Simulation summary

monoclinic PuB2O6 (space group C2, #5) by r2SCAN+rVV10 -> hole mass mh along the layers 3.2 m0, mh* (DOS) 6.7 m0, hole effective density of states (Nv) at 300 K 4.4e+20 cm^-3, separation of the two highest valence bands in the VBM spin channel 0.12 eV, energy distance to the opposite-spin VBM 0.57 eV